Computed values

monoclinic Ag5Ca5Zn2 (space group C2/m, No. 12) by DFT-r2SCAN => convex hull distance ΔE_hull 48 meV per atom, crystal binding energy relative to isolated atoms 2.56 eV per atom, DOS(EF) 0.51 per eV per atom, unrenormalized Sommerfeld coefficient γ0 14.5 mJ/(mol K²), mass per unit volume 4.87 g/cm³
cubic La4PdZn (space group F-43m, No. 216) by DFT-r2SCAN => convex hull distance ΔE_hull 48 meV per atom, crystal binding energy relative to isolated atoms 3.92 eV per atom, DOS(EF) 0.93 per eV per atom, unrenormalized Sommerfeld coefficient γ0 13.14 mJ/(mol K²), mass per unit volume 6.75 g/cm³
orthorhombic AgCa2 (space group Pnma, No. 62) by DFT-r2SCAN => convex hull distance ΔE_hull 30 meV per atom, crystal binding energy relative to isolated atoms 2.55 eV per atom, DOS(EF) 0.69 per eV per atom, unrenormalized Sommerfeld coefficient γ0 4.86 mJ/(mol K²), mass per unit volume 3.14 g/cm³
hexagonal CGaN2Ti4 (space group P63/mmc, No. 194) by DFT-r2SCAN => convex hull distance ΔE_hull 11 meV per atom, crystal binding energy relative to isolated atoms 6.25 eV per atom, DOS(EF) 0.50 per eV per atom, unrenormalized Sommerfeld coefficient γ0 9.44 mJ/(mol K²), mass per unit volume 5.50 g/cm³
tetragonal Ni5PSc (space group P4/mmm, No. 123) by DFT-r2SCAN => convex hull distance ΔE_hull 65 meV per atom, crystal binding energy relative to isolated atoms 4.87 eV per atom, DOS(EF) 0.29 per eV per atom, unrenormalized Sommerfeld coefficient γ0 4.69 mJ/(mol K²), mass per unit volume 7.28 g/cm³
orthorhombic STi2Zr (space group Pnma, No. 62) by DFT-r2SCAN => convex hull distance ΔE_hull 24 meV per atom, crystal binding energy relative to isolated atoms 5.45 eV per atom, DOS(EF) 0.52 per eV per atom, unrenormalized Sommerfeld coefficient γ0 4.88 mJ/(mol K²), mass per unit volume 5.55 g/cm³
rhombohedral Ba3IrO9Ru2 (space group R-3m, No. 166) by DFT-r2SCAN => convex hull distance ΔE_hull 0.0 meV per atom, crystal binding energy relative to isolated atoms 5.41 eV per atom, DOS(EF) 0.19 per eV per atom, unrenormalized Sommerfeld coefficient γ0 6.8 mJ/(mol K²), mass per unit volume 7.55 g/cm³, formation energy E_f calculated with spin–orbit coupling (SOC) -1.990 eV per atom
trigonal CaIn2LaMg2 (space group P-3m1, No. 164) by DFT-r2SCAN => convex hull distance ΔE_hull 8 meV per atom, crystal binding energy relative to isolated atoms 2.84 eV per atom, DOS(EF) 0.46 per eV per atom, unrenormalized Sommerfeld coefficient γ0 6.54 mJ/(mol K²), mass per unit volume 4.54 g/cm³